DFT results

[HSE06+D3] Zr4N4BrClI2 in Fmm2: volume of the unit cell = 1100 Å³, number of formula units Z = 4
[EAM (force field)] Fe4CoNi3 in P4/mmm: volume of the unit cell (Z = 1) = 90.81 Å³
[PET-OMAD-S+D3(BJ) (machine-learned potential)] CuI in P3m1: cell volume V (Z = 6) = 282.0 Å³
[vdW-DF3-opt1] Fe2AlGaGe2 in P4mm: cell volume V (6 atoms) = 84.52 Å³, volume per atom = 14.09 Å³
[HSEsol] PdV in Pm-3m: conventional cell volume = 29.83 Å³, number of formula units Z = 1
[r²SCAN] MoSn3S8 in R-3m: conventional cell volume (hexagonal axes, 36 atoms) = 837.5 Å³
[r²SCAN+D3] CsCl-type TlCl (remark: D3 may have made this false): unit cell volume = 55.30 Å³, number of formula units Z = 1
[HSE06] TlK2InCl4 in P2/m: volume of the conventional unit cell = 265.3 Å³, number of formula units Z = 1